[r2SCAN+U+rVV10] CoC₈O₄F₄·4H₂O in #2: avg. Bader charge (Co) = 1.48 e, avg. Bader charge (H) = 0.63 e, avg. Bader charge (C) = 0.77 e, avg. Bader charge (O) = -1.25 e, avg. Bader charge (F) = -0.68 e
[r2SCAN+rVV10] ZnAs2 in P21/c, Ni substituting for Zn (site 1 of 2), 1 in 8: energy of substitution = 0.79 eV
[DFT-r2SCAN] calcium titanium oxide CaTi₂O₅ in #59, T/K = 600: frequency at which the normalised accumulated lattice thermal conductivity reaches 50% = 111 cm^-1, frequency at which the normalised accumulated lattice thermal conductivity reaches 90% = 641 cm^-1
[r2SCAN+U] BaCoTe₂O₈ in #12: conduction-band effective mass along b = 0.50 m₀, m_e* at 14° from the ab-plane normal = 0.57 m₀, electron effective mass along a direction 14° from [100] = 0.58 m₀
[DFT-r2SCAN] Pd-Pt-In compound Pd₄Pt₂In in #12: unscreened Drude plasma frequency ħω_p = 3.93 eV, minimum Drude plasma frequency over polarization directions = 3.78 eV, negative of the ratio of the real to the imaginary part of the permittivity at 633 nm = 0.72, absorptance averaged over the solar spectrum in the opaque limit = 28 %, visible transmittance T_vis at a film thickness of 10 nm = 23 %, hyperbolic bandwidth = 0.00 eV
[DFT-r2SCAN] CsSb(SO₄)₂ in #19, Sb-121 Moessbauer spectrometry: Sb Mössbauer isomer shift with respect to InSb = -8.17 mm/s, Sb quadrupole coupling constant = 10.68 mm/s, EFG tensor eigenvalue V_zz for Sb = -24.4 ×10²¹ V/m², quadrupole asymmetry parameter for antimony = 0.11
[DFT-PBEsol] FeB-type LaSi in Pnma, (001) surface, 12.0 Å film: vacuum work function = 3.20 eV
[DFT-r2SCAN] SrCuZn in C2/m: nearest-neighbour bond length d(Cu–Zn) = 2.54 angstrom, nearest-neighbour bond length d(Sr–Cu) = 3.11 angstrom